Calculated properties

Rb6VCl8 [Fm-3m]
functional: r2SCAN+U+rVV10
electric field gradient (EFG) Vzz at rubidium nuclei: 4.50 ×10²¹ V/m²
η of the EFG at Rb: 0.60
abs(CQ) for Rb: 14.5 MHz
max. NQR freq. (Rb): 7.69 MHz
electric field gradient (EFG) Vzz at vanadium nuclei: 0.00 ×10²¹ V/m²

Ta2C [Pbcn, orthorhombic]
functional: r2SCAN meta-GGA
electric field gradient (EFG) Vzz at tantalum nuclei: -20.9 ×10²¹ V/m²
η of the EFG at Ta: 0.57
abs(CQ) for Ta: 1600 MHz
max. NQR freq. (Ta): 331 MHz
electric field gradient (EFG) Vzz at carbon nuclei: -0.37 ×10²¹ V/m²
η of the EFG at C: 0.17

C5H3AgBrNO3S [C2/c, monoclinic]
functional: r2SCAN+rVV10
electric field gradient (EFG) Vzz at silver nuclei: 14.1 ×10²¹ V/m²
η of the EFG at Ag: 0.94
electric field gradient (EFG) Vzz at nitrogen nuclei: -7.19 ×10²¹ V/m²
η of the EFG at N: 0.21
abs(CQ) for N: 3.55 MHz
max. NQR freq. (N): 2.85 MHz

AuPd3Fe [C2/c, monoclinic]
functional: r2SCAN meta-GGA
electric field gradient (EFG) Vzz at iron nuclei: -1.98 ×10²¹ V/m²
η of the EFG at Fe: 0.88